Simulation summary

HSE06 gives La4Ge3 (I-43d) a calculated bandgap energy of 0.00 eV.